Computed values

PET-OMAD-S (machine-learned potential) gives hafnium titanate (HfTiO4) (No. 125) a unit-cell volume (12 atoms) of 122.9 Å³.
HSE06 hybrid DFT gives Ti3Au3Zn3AlGa2 (P-1) a unit-cell volume of 189.1 Å³ and a number of atoms in the cell of 12.
HSE06 hybrid DFT gives Cu2Ni5Ti (No. 139) a unit-cell volume of 180.1 Å³, a number of atoms in the cell of 16 and a volume per atom of 11.26 Å³.
r2SCAN+U gives PbCrF4 (I4/mcm) a unit-cell volume of 366.0 Å³ and a number of formula units Z of 4.
BEEF-vdW gives xenotime terbium orthophosphate a unit-cell volume (Z = 4) of 300.0 Å³ and a volume per atom of 12.50 Å³.
PET-OMat-S (machine-learned potential) predicts that PtNi4Rh3Ag (No. 8) has a unit-cell volume (Z = 2) of 240.0 Å³ and a volume per atom of 13.34 Å³.
PBE+D3(BJ) gives Zn2PBr (No. 156) a unit-cell volume of 93.64 Å³, a number of formula units Z of 1 and a volume per atom of 23.41 Å³.
r2SCAN meta-GGA gives GdLiO2 (No. 11) a unit-cell volume (Z = 2) of 111.3 Å³.
BLYP predicts that Cd2SeTe (I-42d) has a unit-cell volume (16 atoms) of 566.5 Å³.
rVV10 predicts that SnO2 (P-3m1) has a unit-cell volume (Z = 1) of 41.16 Å³ and a volume per atom of 13.72 Å³.
r2SCAN+rVV10 predicts that C9H7FN2O (No. 19) has a unit-cell volume (Z = 4) of 733.6 Å³.
OFR2 predicts that SnRb2H6 (No. 164) has a unit-cell volume of 138.9 Å³ and a number of formula units Z of 1.
DFT (PBEsol) predicts that KNaAl2Ge2 (P4mm) has a unit-cell volume (6 atoms) of 140.9 Å³.
r2SCAN meta-GGA predicts that Ni4PdPt3 (No. 25) (remark: doubtful) has a unit-cell volume of 105.0 Å³, a number of formula units Z of 1 and a volume per atom of 13.13 Å³.
PET-MAD-S 1.6 (machine-learned potential) gives Cd4CsN2As (No. 123) a unit-cell volume of 179.0 Å³, a number of formula units Z of 1 and a volume per atom of 22.37 Å³.
r2SCAN-L predicts that Si3GeSn2 (No. 156) has a unit-cell volume (6 atoms) of 151.8 Å³.
MACE-MPA-0 (machine-learned potential) predicts that indium(II) sulfide (InS) (No. 58) (remark: doubtful: it relaxed to a cell whose proportions differ from the given one's by over 8%) has a unit-cell volume (Z = 4) of 199.4 Å³.
PET-OMat-S (machine-learned potential) predicts that Ga2InBAs4 (No. 156) has a unit-cell volume of 181.2 Å³ and a number of atoms in the cell of 8.
EAM (force field) gives Al3NiTa2 (No. 194) (remark: doubtful: it relaxed to a cell whose proportions differ from the given one's by over 8%) a unit-cell volume of 191.4 Å³ and a number of atoms in the cell of 12.
r2SCAN meta-GGA gives W2La3Li3O12 (No. 1) a unit-cell volume of 245.2 Å³ and a number of atoms in the cell of 20.
DFT-LDA predicts that WMoO6 (P4/nmm) has a unit-cell volume of 217.7 Å³, a number of formula units Z of 2 and a volume per atom of 13.61 Å³.
BEEF-vdW gives zinc-blende indium(III) phosphide (No. 216) a unit-cell volume of 213.9 Å³ and a number of formula units Z of 4.
DFT (PBEsol) gives cadmium tin diphosphide (CdSnP2) (No. 115) a unit-cell volume (Z = 1) of 100.3 Å³.
DFT (PBEsol) predicts that InAgPtPd (No. 139) has a unit-cell volume (16 atoms) of 261.8 Å³.